When FeIr₃ (space group Pm3̄m, cubic) ((111) in-plane biaxial strain of +0.75%) is calculated with PBEsol+DMFT, the Sommerfeld parameter γ is 15.236 mJ/(mol K²). When HfWMn4 (space group F-43m) (+1.5% uniaxial strain along [111]) is calculated with PBEsol+DMFT, the Sommerfeld parameter γ is 37.164 mJ/(mol K²). We ran PBEsol+DMFT on LiSc₂Ni (space group P4/mmm, tetragonal) (at the lattice parameters of MgSc₂Ni) and found that its Sommerfeld parameter γ is 9.116 mJ/(mol K²). We ran PBEsol+DMFT on LiAgVF₆ (space group P312, trigonal) (at the lattice parameters of NaLiVF₆) and found that its Sommerfeld parameter γ is 48.231 mJ/(mol K²). When an Y₂Ni₂Te(112̄0) slab (space group P6̄m2, hexagonal) (slab thickness = 4.0 Å) is calculated with PBEsol+DMFT, the Sommerfeld parameter γ is 8.505 mJ/(mol K²). We ran PBEsol+DMFT on CrB-type NbB (space group Cmcm) and found that its Sommerfeld parameter γ is 1.262 mJ/(mol K²). In the lab, it shows a Sommerfeld coefficient of 1.55 mJ/(mol K²). We ran PBEsol+DMFT on the (110) surface of Sc2FePt (space group P4/mmm) (11.2 Å film) and found that its Sommerfeld parameter γ is 43.16 mJ/(mol K²). When CoNiRu₆ (space group Cmmm, orthorhombic) is calculated with PBEsol+DMFT, the Sommerfeld parameter γ is 100.48 mJ/(mol K²). When GdPdAl (space group Pnma) is calculated with PBEsol+DMFT, the Sommerfeld parameter γ is 3.606 mJ/(mol K²). We ran PBEsol+DMFT on Y₄RuIr₂ (space group R3̄m, rhombohedral) and found that its Sommerfeld parameter γ is 8.407 mJ/(mol K²). We ran PBEsol+DMFT on V₈N (space group Fm3̄m, cubic) and found that its Sommerfeld parameter γ is 47.403 mJ/(mol K²). When a 2D form of VSn₄Se₁₀ (space group C2/m, monoclinic) (1L) is calculated with PBEsol+DMFT, the Sommerfeld parameter γ is 41.50 mJ/(mol K²). We ran PBEsol+DMFT on MoCu₃ (space group Pmmn, orthorhombic) (at the lattice parameters of MoNi₃) and found that its Sommerfeld parameter γ is 8.888 mJ/(mol K²). When NiNbTe (space group P3m1) is calculated with PBEsol+DMFT, the Sommerfeld parameter γ is 7.071 mJ/(mol K²). We ran PBEsol+DMFT on tetragonal chromium monoboride (CrB) (pressure: 15 GPa) and found that its Sommerfeld parameter γ is 2.738 mJ/(mol K²). When a TiNiAs(001) slab (space group Pnma, orthorhombic) (slab thickness = 10.6 Å) is calculated with PBEsol+DMFT, the Sommerfeld parameter γ is 9.876 mJ/(mol K²). We ran PBEsol+DMFT on a 2D form of RuTlOCl₄ (space group C2/m, monoclinic) (2-layer) and found that its Sommerfeld parameter γ is 4.851 mJ/(mol K²). We ran PBEsol+DMFT on ReMo₂Se₄Te₂ (space group P3m1, trigonal) and found that its Sommerfeld parameter γ is 11.475 mJ/(mol K²). When TiTa₃Zr₂N₆ (space group R32, rhombohedral) is calculated with PBEsol+DMFT, the Sommerfeld parameter γ is 11.70 mJ/(mol K²). We ran PBEsol+DMFT on V₃Ta₂Al (space group P4/mmm, tetragonal) and found that its Sommerfeld parameter γ is 16.890 mJ/(mol K²). We ran PBEsol+DMFT on HfZrNb₂Sn₂ (space group I4mm, tetragonal) and found that its Sommerfeld parameter γ is 8.886 mJ/(mol K²). We ran PBEsol+DMFT on RhCuTe₄ (space group P2/m, monoclinic) (-0.8% uniaxial deformation along [100]) and found that its Sommerfeld parameter γ is 5.154 mJ/(mol K²). We ran PBEsol+DMFT on NiAu (space group Pm3̄m, cubic) and found that its Sommerfeld parameter γ is 14.742 mJ/(mol K²). When WPt2Ni (space group Pmmm) is calculated with PBEsol+DMFT, the Sommerfeld parameter γ is 8.120 mJ/(mol K²). When titanium(IV) selenide (TiSe2) (space group P4₂/mnm, tetragonal) is calculated with PBEsol+DMFT, the Sommerfeld parameter γ is 0.561 mJ/(mol K²). We ran PBEsol+DMFT on Ca₆NiAs₂ (space group P6̄2m, hexagonal) and found that its Sommerfeld parameter γ is 14.445 mJ/(mol K²). When Co₂PtNi₈ (space group C2/m, monoclinic) is calculated with PBEsol+DMFT, the Sommerfeld parameter γ is 211.2 mJ/(mol K²). When HfZrCoSi₂ (space group I4̄m2, tetragonal) is calculated with PBEsol+DMFT, the Sommerfeld parameter γ is 20.820 mJ/(mol K²). When titanium(IV) telluride (TiTe2) (space group C2/m, monoclinic) is calculated with PBEsol+DMFT, the Sommerfeld parameter γ is 3.912 mJ/(mol K²). We ran PBEsol+DMFT on V₅Ge₃ (space group P6₃/mcm, hexagonal) ((0001) in-plane biaxial strain of +1.5%) and found that its Sommerfeld parameter γ is 29.288 mJ/(mol K²). We ran PBEsol+DMFT on Fe₆SiSnGe (space group P6̄, hexagonal) and found that its Sommerfeld parameter γ is 306.18 mJ/(mol K²). When a PtNi₈(100) slab (space group I4/mmm, tetragonal) (slab thickness = 3.7 Å) is calculated with PBEsol+DMFT, the Sommerfeld parameter γ is 330.12 mJ/(mol K²).